Calculated properties

ScW in P4/nmm, tetragonal was studied in HSE12s, where its electronic density of states near the Fermi level (within about 0.2 eV) equals 0.652 states/eV per atom and its mean magnitude of the group velocity on the Fermi surface equals 3.511 10⁵ m/s.
BaCaCu in I4mm was studied in r²SCAN+SOC, where its electronic density of states near the Fermi level (within about 0.2 eV) equals 0.958 states/eV per atom and its mean magnitude of the group velocity on the Fermi surface equals 3.568 10⁵ m/s.